trigonal Na2LuS2 (P-3m1)
functional: r²SCAN, for the best-conducting or the mean polarisation
photon energy at which the interband ε_2 reaches 1 for the best-conducting or the mean polarization: 0.57 eV
energy of the lowest-lying plasmon mode for the most conducting or the mean polarization: 1.52 eV